First-principles data

When InGa4Sn2 (C2/c) is calculated with r2SCAN, the energy above the convex hull is 90 meV atom⁻¹, the crystal binding energy relative to isolated atoms is 2.81 eV atom⁻¹, the density of states at the Fermi level is 0.28 per eV per atom, the band value of the electronic specific heat coefficient is 4.62 mJ/(mol K²), the ρ is 6.31 g/cm^3 and the formation energy with SOC is 0.091 eV atom⁻¹.